* HgCdSnSe4 in I-4: r²SCAN+rVV10 energy above the ground-state hull 14 meV/atom, cohesive energy per atom 2.79 eV atom⁻¹, mass per unit volume 6.29 g/cm^3, formation energy per atom including spin-orbit coupling -0.458 eV atom⁻¹
* Na2ZnRhF7 in Imma: DFT (r2SCAN) energy above the ground-state hull 0.0 meV/atom, cohesive energy per atom 3.88 eV atom⁻¹, mass per unit volume 4.13 g/cm^3
* BaAg2SiTeS3 in Cm: r²SCAN+rVV10 energy above the ground-state hull 87 meV/atom, cohesive energy per atom 4.07 eV atom⁻¹, mass per unit volume 5.06 g/cm^3, formation energy per atom including spin-orbit coupling -0.929 eV atom⁻¹
* Sr2Ca2As2O in I4/mmm: r²SCAN+rVV10 energy above the ground-state hull 0.0 meV/atom, cohesive energy per atom 4.48 eV atom⁻¹, mass per unit volume 4.12 g/cm^3